Computed values

compound; space group; system; method; remark; result; experiment
Pd2Ga; Pnma; -; r2SCAN, from the Fermi surface; -; mean plasma frequency 4.77 eV; -
Ba4SbI5; Immm; -; r2SCAN+rVV10; -; net moment 0.00 μB/atom; -
Sr2AlSbO6; I4/mmm; -; r2SCAN; -; mean electron mass 0.34 m_e; -
nickel trifluoride (NiF3); R-3; -; r2SCAN; -; "largest atomic moment 1.57 μB; magnetisation 0.27 T; lead of parallel spins over the best other order 12.1 meV per magnetic atom"; -
brownmillerite-type Ca2MnAlO5; -; -; PBE; -; energy of formation -2.65 eV/atom; -
antifluorite lithium telluride; -; -; PBEsol; without LO-TO splitting; top optical phonon 305 cm-1; -
ordered Mg0.5Zn0.5O; R3m; +2% (10-10) biaxial strain, out-of-plane dimension fixed; PBE; -; static permittivity 8.5; -
VFeNiZn; F-43m; -; r2SCAN; -; volume 11.8 Å³/atom; -
SrZnOTe; P63mc; -; HSE06; -; energy of formation -1.74 eV/atom; -
LuYF6; Fm-3m; -; r2SCAN; -; net moment 0.00 μB/atom; -
Bi2ScO4Br; P4/mmm; -; r2SCAN; -; "Fröhlich coupling α of the electrons 1.28; binding of the electrons' large polaron 61.5 meV; Fröhlich coupling α of the holes 2.48; binding of the holes' large polaron 123.8 meV; mean energy of the longitudinal polar phonons 48 meV; electronic permittivity behind the polarons 5.65"; -
NaFeS2; I-42d; -; r2SCAN; -; "density 2.59 g/cm³; cohesive energy 3.82 eV/atom"; -
MnCrF5; C2/c; -; r2SCAN+U; the magnetic order is undecided; "largest atomic moment 4.17 μB; magnetisation 1.03 T; lead of parallel spins over the best other order 0.0 meV per magnetic atom"; -
ThRhIn5; P4/mmm; -; r2SCAN+rVV10; -; "density 9.16 g/cm³; energy above competing phases -20 meV/atom; cohesive energy 4.14 eV/atom; states at Fermi level 0.54 per eV per atom"; -
ordered Sc0.25Ga0.25Al0.5N; P4mm; uniaxial strain ε = +1% along [001]; PBEsol; -; "lattice constant a 2.992 Å; lattice constant c 8.440 Å; density 4.938 g/cm³; mean distance to the nearest neighbour 2.026 Å; shortest distance from Sc to its first shell of neighbours 2.117 Å; longest distance from Sc to its first shell of neighbours 2.253 Å"; -
barium germanate (BaGeO3); Cmc21; -; HSE06; -; "calculated least direct gap 5.04 eV; density 4.86 g/cm³"; BaGeO3 (hexagonal): density = 4.73 g/cm³